Simulation summary

When a (100)-oriented surface of TiCuAl [#38] is calculated with DFT (r2SCAN), the r²SCAN adsorption energy of F is -2.05 eV.
We ran DFT (r2SCAN) on a (131)-oriented surface of FeCoB [#69] and found that its r²SCAN adsorption energy of F is -0.689 eV.